Simulation summary

Task: estimate the r²SCAN result for La2PdAuGe2 in P-6m2.
Answer: volume-normalised absorption cross-section of a small spherical particle in water over 400–700 nm 21 μm²/μm³ and volume-normalised absorption cross-section of a small spherical particle in water over 700–1350 nm 5.4 μm²/μm³

Task: estimate the r²SCAN result for orthorhombic AgPd4W in Pmmm.
Answer: elastic constant C11 341 GPa, elastic constant C12 161 GPa, elastic constant C13 99.8 GPa, elastic constant C22 266 GPa, elastic constant C23 149 GPa and elastic constant C33 293 GPa

Task: estimate the r2SCAN+U result for CaMnTi(PO4)3 in Cc.
Answer: vib. free energy (50 K) 90 meV atom⁻¹, vib. free energy (100 K) 89 meV atom⁻¹, vib. free energy (200 K) 81 meV atom⁻¹, vib. free energy (298 K) 67 meV atom⁻¹, vib. free energy (600 K) -8 meV atom⁻¹ and vib. free energy (1000 K) -159 meV atom⁻¹

Q: What does r²SCAN give for CaRh2Zn2 in P4/mbm?
A: The ε2^inter(0.5 eV) is 36, the ε2^inter(0.75 eV) is 36, the ε2^inter(1 eV) is 33, the ε2^inter(1.25 eV) is 32, the ε2^inter(1.5 eV) is 21 and the ε2^inter(2 eV) is 13.

Task: estimate the r2SCAN+SOC result for hole carriers in monoclinic Li2S3Sn in C2/c.
Answer: absolute Seebeck coefficient S(T = 900 K) at doping level N = 1e+18 cm⁻³ 818 μV/K, absolute Seebeck coefficient S(T = 900 K) at doping level N = 1e+19 cm⁻³ 620 μV/K, absolute Seebeck coefficient S(T = 900 K) at doping level N = 1e+20 cm⁻³ 422 μV/K and absolute Seebeck coefficient S(T = 900 K) at doping level N = 1e+21 cm⁻³ 227 μV/K

Task: estimate the HSE result for the point defect Al_{Zn} in orthorhombic O4SnZn2 in Cmmm.
Answer: (0/+1) charge transition level above the VBM 2.47 eV and (0/+1) charge transition level below the CBM 0.01 eV

Task: estimate the r2SCAN+SOC result for Mn5ON4 in Immm.
Answer: anisotropy constant K 0.16 MJ/m³ and E_MAE 0.019 meV per magnetic atom

Task: estimate the r²SCAN result for Ca2NiP in Amm2.
Answer: ΔEf -0.76 eV/atom